Zr2CrWTa4C8 in P-1 / vdW-DF-cx (remark: another spin order may be lower) / magnetic moment: 1.73 μB/formula unit
CuGe2N3 in Cmc2_1 / HSE06 / magnetic moment: 0.00 μB/formula unit
NdOCl (neodymium oxychloride) in Cmme / WC / magnetic moment: 0.00 μB/formula unit
FeCo3 in Pm-3m / PBEsol / magnetic moment: 7.13 μB/formula unit
NaCuO2 in C2/m / r2SCANh / magnetic moment: 0.00 μB/formula unit
RhPd3Cu4 in Im-3m / r²SCAN / magnetic moment: 1.2 μB/formula unit
Na3NbTe4 in P-43m / PBE / magnetic moment: 0.00 μB/formula unit
CsPt2Sn in P63/mmc / r²SCAN / magnetic moment: 0.00 μB/formula unit
CsRbK2CuAs2 in R3m / PBEsol (remark: another spin order may be lower) / magnetic moment: 0.88 μB/formula unit
Cr4IrCoSi2 in P-4m2 / PBEsol (remark: doubtful; another spin order may be lower) / magnetic moment: 2.02 μB/formula unit
URu4B4 in I4_1/acd / r²SCAN / magnetic moment: 0.00 μB/formula unit
Co2VGa in Fm-3m / r²SCAN / magnetic moment: 2.0 μB/formula unit
Cs2KNp2O7 in P-1 / r2SCAN+U / magnetic moment: 0.00 μB/formula unit
La2Cu(SeO3)4 in P2_1/c / r2SCAN+U / magnetic moment: 0.00 μB/formula unit
Sr2MnTaO6 in I4/m / r2SCAN+U+rVV10 / magnetic moment: 0.00 μB/formula unit
La2CoSn4 in Amm2 / r²SCAN / magnetic moment: 0.00 μB/formula unit